Computed values

crystal, space group, method, remark, result
Ruddlesden–Popper Ti3Eu2K2O10, -, r2SCAN, -, conventional cell volume (Z = 2) 437.9 Å³
InZnScC2, P-4m2, PBEsol, -, conventional cell volume 74.95 Å³; number of formula units Z 1
MoRu, Cmmm, r2SCAN, -, conventional cell volume (Z = 6) 176.6 Å³
NaTi2O4, Fd-3m, PBEsol, -, conventional cell volume (Z = 8) 639.9 Å³; volume per atom 11.43 Å³
NbVLi2O6, R-3, PET-OMAD-S (machine-learned potential), -, "conventional cell volume (hexagonal axes, Z = 3) 294.1 Å³; volume per atom 9.804 Å³"
V2GaInO8, C2/m, r2SCAN, -, conventional cell volume (24 atoms) 299.1 Å³; volume per atom 12.46 Å³
Tb3Rb3TeS8, R-3m, r2SCAN+rVV10, -, conventional cell volume (hexagonal axes) 1286 Å³; number of atoms in the cell 45
Cr4CaCoO8, F-43m, PBEsol, not the ground state, conventional cell volume (56 atoms) 609.8 Å³